Computed values

1. monoclinic Ag2CO3: r2SCAN+rVV10 modulus of elasticity in shear 19 GPa, modulus of elasticity in tension 52 GPa